Calculated properties

F6KMnNa (P321, #150) was studied in r²SCAN (remark: another spin order may be lower), where its net magnetic moment equals 3.00 μB per formula unit.

Within r²SCAN, ReB2-type tungsten diboride is found to have a net magnetic moment of 0.00 μB per formula unit.

wurtzite lanthanum nitride (P63mc, #186) was studied in PBE, where its net magnetic moment equals 0.00 μB per formula unit.

FeO5Re (P4/n, #85) was studied in r²SCAN+U, where its net magnetic moment equals 0.00 μB per formula unit.

Within r²SCAN, B4CrV (R3m, #160) is found to have a net magnetic moment of 0.00 μB per formula unit.

Within HSE06, InO8P2Sc (I-4m2, #119) is found to have a net magnetic moment of 0.00 μB per formula unit.

Sc2CoNi (Amm2) was studied in r²SCAN, where its net magnetic moment equals 0.00 μB per formula unit.

Y4In3Te9 (R-3m) was studied in vdW-DF3-opt2, where its net magnetic moment equals 0.00 μB per formula unit.

Within r²SCAN, LuPt8 (I4/mmm) is found to have a net magnetic moment of 0.00 μB per formula unit.

Rb5RuO4F2 (Amm2) was studied in r²SCAN, where its net magnetic moment equals 0.00 μB per formula unit.

Within PBEsol, Co2CuW (P3m1, #156) (remark: another spin order may be lower) is found to have a net magnetic moment of 2.37 μB per formula unit.

Within vdW-DF-cx, CdCl2-type nickel iodide (remark: in its own antiferromagnetic order) is found to have a net magnetic moment of 0.00 μB per formula unit.

Within HSE06, β-silicon nitride is found to have a net magnetic moment of 0.00 μB per formula unit.

Within r²SCAN, NiO4RbSn (C2/m, #12) is found to have a net magnetic moment of 0.00 μB per formula unit.

Within PBE, C2Cr2Mn (Pnma, #62) is found to have a net magnetic moment of 0.00 μB per formula unit.

CuGeIrRh (F-43m, #216) was studied in r²SCAN, where its net magnetic moment equals 0.00 μB per formula unit.

sulvanite Cu3NbTe4 (P-43m) was studied in r²SCAN+rVV10, where its net magnetic moment equals 0.00 μB per formula unit.

Within optB88-vdW, Fe3PdPt3Ni2 (Cm) (remark: another spin order may be lower) is found to have a net magnetic moment of 11.55 μB per formula unit.

Within r²SCAN, Ga2Hf3Ru2 (I4/mmm, #139) is found to have a net magnetic moment of 0.00 μB per formula unit.

WOI2Br (P42/mnm) was studied in HSE06, where its net magnetic moment equals 0.00 μB per formula unit.

Within r²SCAN, Co2InMg2 (P4/mbm, #127) is found to have a net magnetic moment of 0.00 μB per formula unit.

Cu2Mn2P4Sr3 (P-3m1, #164) was studied in r²SCAN, where its net magnetic moment equals 0.00 μB per formula unit.

Within r²SCAN+U, titanium dioxide (Cmcm, #63) is found to have a net magnetic moment of 0.00 μB per formula unit.

KTlCuFeS3 (P2/c) was studied in r²SCAN, where its net magnetic moment equals 0.00 μB per formula unit.